[DFT (r2SCAN)] cubic antiperovskite Mn3CuN, Ba at infinite dilution (remark: it replaces Mn): enthalpy of solution at saturation = 4.90 eV, ΔV on adding the solute = 28.1 Å³ per solute atom